Within r²SCAN+rVV10, K3As2Te4 (C2/c) is found to have a bare plasma frequency ωpl of 1.16 eV, a root-mean-square Fermi velocity of 2.28 ×10⁵ m/s, a product of resistivity and mean free path of 95.5 ×10⁻¹⁶ Ω m², a smallest principal plasma frequency of 0.51 eV, a ħω_p (max) of 1.50 eV and a figure of merit ρλ along the optimal transport axis of 56.0 ×10⁻¹⁶ Ω m².

Within r²SCAN+rVV10, LaPtSb (P63mc) is found to have a bare plasma frequency ωpl of 1.77 eV, a root-mean-square Fermi velocity of 3.86 ×10⁵ m/s, a product of resistivity and mean free path of 68.4 ×10⁻¹⁶ Ω m², a smallest principal plasma frequency of 1.13 eV, a ħω_p (max) of 2.02 eV and a figure of merit ρλ along the optimal transport axis of 55.3 ×10⁻¹⁶ Ω m².

Zr3Ru2Pd (P4/mmm) was studied in r2SCAN meta-GGA, where its bare plasma frequency ωpl equals 4.51 eV, its root-mean-square Fermi velocity equals 4.29 ×10⁵ m/s, its product of resistivity and mean free path equals 11.5 ×10⁻¹⁶ Ω m², its smallest principal plasma frequency equals 4.37 eV, its ħω_p (max) equals 4.78 eV and its figure of merit ρλ along the optimal transport axis equals 10.7 ×10⁻¹⁶ Ω m².

Within r2SCAN meta-GGA, HfTi2C (Cmmm) is found to have a bare plasma frequency ωpl of 3.81 eV, a root-mean-square Fermi velocity of 3.46 ×10⁵ m/s, a product of resistivity and mean free path of 12.8 ×10⁻¹⁶ Ω m², a smallest principal plasma frequency of 3.08 eV, a ħω_p (max) of 4.19 eV and a figure of merit ρλ along the optimal transport axis of 11.1 ×10⁻¹⁶ Ω m².

Within r2SCAN meta-GGA, CuBSe2 (C2/m) is found to have a bare plasma frequency ωpl of 2.69 eV, a root-mean-square Fermi velocity of 5.78 ×10⁵ m/s, a product of resistivity and mean free path of 41.2 ×10⁻¹⁶ Ω m², a smallest principal plasma frequency of 1.35 eV, a ħω_p (max) of 4.12 eV and a figure of merit ρλ along the optimal transport axis of 18.6 ×10⁻¹⁶ Ω m².

Bi3AsSe2 (C2/c) was studied in r²SCAN+rVV10, where its bare plasma frequency ωpl equals 6.43 eV, its root-mean-square Fermi velocity equals 9.32 ×10⁵ m/s, its product of resistivity and mean free path equals 11.9 ×10⁻¹⁶ Ω m², its smallest principal plasma frequency equals 4.86 eV, its ħω_p (max) equals 7.24 eV and its figure of merit ρλ along the optimal transport axis equals 9.59 ×10⁻¹⁶ Ω m².

Ti6SiC4 (Cmcm) was studied in r2SCAN meta-GGA, where its bare plasma frequency ωpl equals 3.00 eV, its root-mean-square Fermi velocity equals 3.65 ×10⁵ m/s, its product of resistivity and mean free path equals 20.8 ×10⁻¹⁶ Ω m², its smallest principal plasma frequency equals 2.29 eV, its ħω_p (max) equals 3.73 eV and its figure of merit ρλ along the optimal transport axis equals 13.7 ×10⁻¹⁶ Ω m².

Ta3PdN (Cmcm) was studied in r2SCAN meta-GGA, where its bare plasma frequency ωpl equals 3.02 eV, its root-mean-square Fermi velocity equals 3.24 ×10⁵ m/s, its product of resistivity and mean free path equals 18.2 ×10⁻¹⁶ Ω m², its smallest principal plasma frequency equals 2.44 eV, its ħω_p (max) equals 3.56 eV and its figure of merit ρλ along the optimal transport axis equals 13.5 ×10⁻¹⁶ Ω m².